Calculated properties

| crystal | space group | case | theory | result |
|---|---|---|---|---|
| BaLa2O3 | P-3m1 | - | HSEsol+SOC | min. optical phonon freq. at Γ (imag. as negative) 84.74 1/cm |
| cadmium zinc oxide (Cd3ZnO4) | Pm | +3.6% shear strain between [001] and [010] | DFT-PBEsol | min. optical phonon freq. at Γ (imag. as negative) 46.71 1/cm |
| Ti3MoAl2 | P-3m1 | - | DFT-r2SCAN | min. optical phonon freq. at Γ (imag. as negative) 145.6 1/cm |
| 2H-WS2 | - | - | BEEF-vdW | min. optical phonon freq. at Γ (imag. as negative) 16.74 1/cm |
| silver gold gallium selenide (AgAuGa2Se4) | I-4 | - | PET-OMat-S (machine-learned potential) | min. optical phonon freq. at Γ (imag. as negative) 10.69 1/cm |
| Nb4Se5STe2 | P1 | - | r2SCAN+D3(BJ) | min. optical phonon freq. at Γ (imag. as negative) 78.96 1/cm |
| SnHgAg2TeSe3 | Cm | - | PET-OMat-S (machine-learned potential) | min. optical phonon freq. at Γ (imag. as negative) 23.60 1/cm |
| cesium lithium zinc oxide (CsLiZnO2) | I-4m2 | - | WC | min. optical phonon freq. at Γ (imag. as negative) 47.09 1/cm |
| lithium zirconium iridium silicide (LiZrIrSi) | F-43m | - | PET-MAD-S 1.6 (machine-learned potential) | min. optical phonon freq. at Γ (imag. as negative) 170.2 1/cm |
| intermetallic Ta2CrMn2V | C2/m | - | DFT-PBEsol | min. optical phonon freq. at Γ (imag. as negative) 143.4 1/cm |
| CaTlO6I | P312 | - | GAM | min. optical phonon freq. at Γ (imag. as negative) 59.59 1/cm; ε∞ (isotropic average) 3.917; static refractive index n(0) averaged over directions 1.979 |
| Cd2SnGeP2Sb2 | C2 | - | PET-OMat-S (machine-learned potential) | min. optical phonon freq. at Γ (imag. as negative) 40.73 1/cm |